| formula | space group | method | result |
|---|---|---|---|
| monoclinic RbCmW₂O₈ | C2/c | DFT (r2SCAN) | energy above hull 0.0 meV/atom; cohesive energy 6.31 eV/atom; density 8.24 g/cm³; net moment 0.00 μB per formula unit; formation energy with spin-orbit coupling -2.696 eV/atom |
| monoclinic AuTcBr₆ | C2/m | r2SCAN+rVV10 | energy above hull 43 meV/atom; cohesive energy 2.79 eV/atom; density 5.66 g/cm³; formation energy with spin-orbit coupling -0.362 eV/atom |
| K2NpPuTe4 | P2/m | r2SCAN+rVV10 | energy above hull 32 meV/atom; cohesive energy 3.98 eV/atom; density 5.97 g/cm³ |
| trigonal ordered W₀.₅Mo₀.₅Se₀.₅S₁.₅ | P3m1 | r2SCAN+rVV10 | energy above hull 10 meV/atom; cohesive energy 5.27 eV/atom; density 6.73 g/cm³; formation energy with spin-orbit coupling -0.872 eV/atom |
| Sr2ZnP2 | Ibam | r2SCAN+rVV10 | energy above hull 0.0 meV/atom; cohesive energy 3.66 eV/atom; density 4.06 g/cm³ |
| Na8Ga2O7 | P21/c | DFT (r2SCAN) | energy above hull 0.0 meV/atom; cohesive energy 3.77 eV/atom; density 3.24 g/cm³ |
| tetragonal LiCuPdCl₆ | P4₂nm | DFT (r2SCAN) | energy above hull 49 meV/atom; cohesive energy 2.87 eV/atom; density 3.41 g/cm³ |
| monoclinic Na₂BaCeBr₈ | P2/m | r2SCAN+rVV10 | energy above hull 78 meV/atom; cohesive energy 3.62 eV/atom; density 3.80 g/cm³ |
| Na3Cr(PO4)2 | C2/m | r2SCAN+U | energy above hull 0.0 meV/atom; density 3.32 g/cm³ |
| triclinic C₁₄H₁₂O₈S₄ | P1̄ | r2SCAN+rVV10 | energy above hull 278 meV/atom; cohesive energy 4.84 eV/atom; density 1.76 g/cm³ |
| tetragonal AuIn₅Te₈ | P4̄2m | r2SCAN+rVV10 | energy above hull 4 meV/atom; cohesive energy 3.02 eV/atom; density 6.14 g/cm³; formation energy with spin-orbit coupling -0.371 eV/atom |
| K2Re3Se6 | C2/c | DFT (r2SCAN) | energy above hull 0.0 meV/atom; cohesive energy 4.39 eV/atom; density 6.77 g/cm³; formation energy with spin-orbit coupling -0.781 eV/atom |